## CsKHfO$_{3}$ (space group I4mm)
DFT-r2SCAN results
density: 5.81 g/cm³
energy above competing phases: 101 meV/atom
cohesive energy: 5.36 eV/atom

## K$_{2}$BaAs$_{2}$ (space group P4$_{2}$/mnm)
r2SCAN+rVV10 results
density: 3.63 g/cm³
energy above competing phases: 95 meV/atom
cohesive energy: 2.80 eV/atom